Within r²SCAN + spin-orbit coupling, electrons in Ca$_3$W$_2$N$_6$ in I4/mmm (remark: The undoped crystal's own electrons and holes change the coefficient by 10 μV/K or more up to 10²⁰ per cm³ at 300 K, up to 10²¹ at 600 K and up to 10²¹ at 900 K, and the second set's often at heavier doping and lower temperature too. Those values, of which some even have their sign reversed, hang on the overlap, and on giving electrons and holes the same relaxation time. r2SCAN can close a real gap. HSE06 gives these bands no gap) is found to have an absolute Seebeck coefficient S(T = 900 K) at doping level N = 1e+18 cm⁻³ of 5 μV K⁻¹, an absolute Seebeck coefficient S(T = 900 K) at doping level N = 1e+19 cm⁻³ of 5 μV K⁻¹, an absolute Seebeck coefficient S(T = 900 K) at doping level N = 1e+20 cm⁻³ of 4 μV K⁻¹ and an absolute Seebeck coefficient S(T = 900 K) at doping level N = 1e+21 cm⁻³ of -9 μV K⁻¹.
Sc3FeSi3 in C2/m was studied in r2SCAN, where its ħω_p equals 1.89 eV, its rms Fermi velocity ⟨v_F²⟩^(1/2) equals 2.27 ×10⁵ m/s, its figure of merit ρ$_{0λ}$ equals 32.6 ×10⁻¹⁶ Ω m², its lowest free-carrier plasma energy equals 1.11 eV, its largest principal plasma frequency equals 2.19 eV and its resistivity–mean free path product along the best axis equals 24.2 ×10⁻¹⁶ Ω m².
InGa$_3$P$_2$Sb$_2$ in C2 was studied in MACE-MPA-0 (machine-learned potential), where its frequency of the lowest Γ-point optical mode (negative values denote imaginary frequencies) equals 59.73 cm⁻¹.
Within r2SCAN, a dilute Pd solute in Ti$_6$Sn$_2$O in P$\bar{3}$m1 (remark: it replaces Sn; with a chemical potential of -1.06 eV for the replaced atom) is found to have a ΔH$_{sol}$ (elemental solute reference) of -0.55 eV.